First-principles data

Crystal; Space group; Functional; Result
C₁₄H₁₂Co₃N₂O₁₂; P1̄; r²SCAN+rVV10; "u_rms(O) along a at 298 K 0.120 Å; b-axis RMS displacement of O at 298 K 0.113 Å; 298 K rms displacement ⟨u_c²⟩^(1/2) of oxygen atoms 0.111 Å"
CrB-type NbB; -; DFT-r2SCAN; "u_rms(Nb) along a at 298 K 0.045 Å; b-axis RMS displacement of Nb at 298 K 0.044 Å; 298 K rms displacement ⟨u_c²⟩^(1/2) of niobium atoms 0.042 Å; u_rms(B) along a at 298 K 0.060 Å; b-axis RMS displacement of B at 298 K 0.064 Å; 298 K rms displacement ⟨u_c²⟩^(1/2) of boron atoms 0.060 Å"
NiAs-type AlAs; -; DFT-r2SCAN; "298 K rms displacement ⟨u_c²⟩^(1/2) of aluminum atoms 0.095 Å; rms displacement of Al perpendicular to c at 298 K 0.101 Å; 298 K rms displacement ⟨u_c²⟩^(1/2) of arsenic atoms 0.090 Å; rms displacement of As perpendicular to c at 298 K 0.080 Å"
alpha-BaAlF₅; -; DFT-r2SCAN; "u_rms(F) along a at 298 K 0.115 Å; b-axis RMS displacement of F at 298 K 0.113 Å; 298 K rms displacement ⟨u_c²⟩^(1/2) of fluorine atoms 0.105 Å"